Simulation summary

V3Cu2 (space group I4/mmm) by PBEsol => cell volume V (Z = 2) 123.3 Å³, volume per atom 12.33 Å³
rhombohedral Zr<sub>2</sub>Hf<sub>2</sub>C<sub>3</sub>N (space group #166) by SCAN+rVV10 => volume of the conventional unit cell (hexagonal axes) 297.9 Å³, number of formula units Z 3
orthorhombic TiTaSiGe (space group #47) by MACE-MPA-0 (machine-learned potential) => unit cell volume 127.6 Å³, number of atoms in the cell 8, volume per atom 15.95 Å³
tetragonal CoIn<sub>2</sub>Cu (space group #123) by SevenNet-0 (machine-learned potential) (remark: not the ground state) => volume of the unit cell (Z = 1) 64.82 Å³
ThOF2 (space group Pmmn) by PBEsol => cell volume 99.28 Å³, number of formula units Z 2
monoclinic KMnS<sub>2</sub> (space group #15) by PBE => unit cell volume (Z = 4) 397.2 Å³
Hf3Ga2B4 (space group P-6m2) by r2SCAN => cell volume 118.5 Å³, number of atoms in the cell 9
orthorhombic Zr<sub>6</sub>CI<sub>14</sub> (space group #64) by r2SCAN+rVV10 => unit-cell volume (84 atoms) 2910 Å³
Sr3As4 (space group Fdd2) by r2SCAN => unit cell volume (Z = 8) 1612 Å³
VAsO5 (space group Pmn21) by PBE+D3(BJ) => unit-cell volume 183.9 Å³, number of formula units Z 2, volume per atom 13.14 Å³
orthorhombic KCuHfTe<sub>2</sub>S (space group #63) by r2SCAN+rVV10 => unit cell volume 611.0 Å³, number of formula units Z 4
rhombohedral Zr<sub>6</sub>W (space group #148) by PBEsol => unit cell volume (hexagonal axes) 440.3 Å³, number of formula units Z 3